Ba2Rh2Si [R-3m] by DFT (r2SCAN) -> unit cell volume (hexagonal axes, 15 atoms) 454.0 Å³
InGaAl2Sb4 [Cm] by DFT (PBEsol) -> conventional cell volume 484.5 Å³, number of formula units Z 2
WMoRuNi [Pmm2] by HISS+SOC -> volume of the conventional unit cell (4 atoms) 54.46 Å³
rock-salt ScBi by DFT (r2SCAN) -> volume of the unit cell (8 atoms) 217.2 Å³
Ta2Cr4Al3C3 [C2/c] by DFT (r2SCAN) -> unit cell volume 572.2 Å³, number of formula units Z 4
Ru2NbCN2 [Pm] by DFT (PBEsol) -> volume of the conventional unit cell 64.17 Å³, number of atoms in the cell 6, volume per atom 10.69 Å³
LaGe [Pnma] by r2SCAN+rVV10 -> cell volume V 213.2 Å³, number of atoms in the cell 8, volume per atom 26.65 Å³
SrCaF4 [Fd-3m] by DFT (PBEsol) -> cell volume V 1406 Å³, number of formula units Z 16
Cs2AgBi [Cmcm] by PET-OMat-S (machine-learned potential) -> conventional cell volume 743.3 Å³, number of formula units Z 4, volume per atom 46.46 Å³
Sc2GaAl2N5 [I-4m2] by DFT (PBEsol) -> unit cell volume 241.9 Å³, number of formula units Z 2
Cs4Ag2AsBi [Amm2] by DFT (PBEsol) -> unit cell volume (16 atoms) 621.4 Å³, volume per atom 38.84 Å³
PtRhCu6 [P4/mmm] by r2SCAN+rVV10 -> volume of the conventional unit cell (Z = 1) 97.35 Å³, volume per atom 12.17 Å³
ZrFe6Ge4 [R-3m] by DFT (r2SCAN) -> cell volume (hexagonal axes, 33 atoms) 450.8 Å³
ZnO [R3m] by DFT (PBEsol) -> unit-cell volume (hexagonal axes) 282.5 Å³, number of atoms in the cell 24
WMoSn [I4/mmm] by DFT (r2SCAN) -> conventional cell volume 224.5 Å³, number of atoms in the cell 12
Cd2Zn3S5 [R3m] by Stillinger-Weber (force field) -> unit-cell volume (hexagonal axes, 30 atoms) 650.1 Å³
Ti3TaN [Pm-3m] by hybrid DFT (HSE06) -> cell volume V (5 atoms) 71.65 Å³, volume per atom 14.33 Å³
SrCaPd2Sn4Si2 [C2] by DFT (r2SCAN) -> conventional cell volume 472.2 Å³, number of formula units Z 2
Ni3GeS4 [Pmm2] by r2SCAN+rVV10 -> volume of the unit cell (Z = 1) 131.3 Å³
SiO2 [P6322] by DFT (PBEsol) -> cell volume 190.7 Å³, number of atoms in the cell 12
K2Zn2ScInCl12 [C2] by hybrid DFT (HSE06) -> cell volume 1021 Å³, number of atoms in the cell 36
Ta2V2CrRh [P2/m] by DFT (PBEsol) -> unit cell volume (Z = 1) 86.51 Å³, volume per atom 14.42 Å³
Sr2MgMoO6 [I4/m] by DFT (r2SCAN) -> cell volume V (20 atoms) 246.0 Å³
hcp Sr [P63/mmc] by PET-OMat-S (machine-learned potential) -> unit cell volume (2 atoms) 109.7 Å³
Cs3Cl2Br [Immm] by DFT (PBE) -> volume of the unit cell 554.8 Å³, number of atoms in the cell 12, volume per atom 46.23 Å³
perovskite NaMnF3 by DFT (r2SCAN) -> cell volume (20 atoms) 251.0 Å³
Ba2Ru7O18 [P-1] by r2SCAN+U -> conventional cell volume (Z = 1) 328.1 Å³
Sr2LaY3Bi2Se12 [Pc] by DFT (r2SCAN) -> volume of the conventional unit cell (40 atoms) 1151 Å³
MnTiVO4 [Cm] by DFT (PBEsol) -> unit cell volume (14 atoms) 142.8 Å³, volume per atom 10.20 Å³
GdVWO6 [P312] by DFT (r2SCAN) -> unit cell volume (Z = 1) 113.0 Å³, volume per atom 12.55 Å³
scheelite-type SrMoO4 [I41/a] by PET-OMAD-S (machine-learned potential) -> volume of the conventional unit cell 344.6 Å³, number of atoms in the cell 24
SnSi2Ge3 [I-4m2] by SevenNet-l3i5 (machine-learned potential) -> conventional cell volume 290.0 Å³, number of formula units Z 2, volume per atom 24.16 Å³